Calculated properties

## Ag2BeGeO4 (I-4), holes
HSE06 + SOC results
Seebeck coefficient at 900 K and a carrier concentration of 1e+18 cm⁻³: 876 μV/K
Seebeck coefficient at 900 K and a carrier concentration of 1e+19 cm⁻³: 678 μV/K
Seebeck coefficient at 900 K and a carrier concentration of 1e+20 cm⁻³: 480 μV/K
Seebeck coefficient at 900 K and a carrier concentration of 1e+21 cm⁻³: 281 μV/K

## ZnWO4 (P2/c), electrons
HSE06 + SOC results
Seebeck coefficient at 900 K and a carrier concentration of 1e+18 cm⁻³: -710 μV/K
Seebeck coefficient at 900 K and a carrier concentration of 1e+19 cm⁻³: -512 μV/K
Seebeck coefficient at 900 K and a carrier concentration of 1e+20 cm⁻³: -317 μV/K
Seebeck coefficient at 900 K and a carrier concentration of 1e+21 cm⁻³: -144 μV/K